HSE06 predicts that GaAl4P5 (gallium aluminum phosphide) in Imm2, No. 44 has a calculated smallest direct gap of 2.31 eV and a bandgap calculated with spin–orbit coupling (SOC) of 2.25 eV.